Simulation summary

rSCAN run on CuAgCa2S2F2 in P-4m2, tetragonal, lattice parameters set to Sr2AgCuS2F2 values finished: harmonic mean of the directional hole effective masses = 1.090 m0
r²SCAN run on rock-salt TiN in Fm-3m finished: Ti root mean square displacement (1D RMSD) at 298 K = 0.057 Å, N root mean square displacement (1D RMSD) at 298 K = 0.057 Å
r2SCAN with the coupling to phonons run on Sc6Sb5Se in C2/m, monoclinic finished: electronic heat capacity coefficient γ_el (r2SCAN functional) = 7.44 mJ/(mol K²)
r²SCAN run on Hg2CdSe2Te in Imm2, orthorhombic, lattice parameters set to MgHg2Se2Te values finished: lowest ω_opt(Γ) (< 0 if imaginary) = 17.41 1/cm